{"compound": "CoMoB", "space_group": "Pnma", "method": "DFT-r2SCAN", "unit-cell volume (12 atoms) [Å³]": 120.7, "volume per atom [Å³]": 10.06}
{"compound": "VSrNO₂", "space_group": "Ima2", "method": "DFT-r2SCAN", "cell volume V [Å³]": 240.5, "number of atoms in the cell": 20}
{"compound": "Re₂Cu₃O₁₀", "space_group": "P1̄", "method": "r2SCAN+U+rVV10", "conventional cell volume (Z = 1) [Å³]": 208.9}
{"compound": "Bi₂Sc₆SbS₃", "space_group": "C2/m", "method": "HISS", "cell volume [Å³]": 515.2, "number of atoms in the cell": 24, "volume per atom [Å³]": 21.47}